{"formula": "Ag2AlGeSe4", "sg": "I-4", "xc": "r2SCAN+rVV10", "d ln μ/d ln V of the magnetic moment μ": 1.96, "bulk modulus (K) [GPa]": 55.3}
{"formula": "monoclinic Fe(PO4)F", "sg": "C2/c, No. 15", "xc": "r2SCAN+U", "d ln μ/d ln V of the magnetic moment μ": 1.11, "bulk modulus (K) [GPa]": 14.9}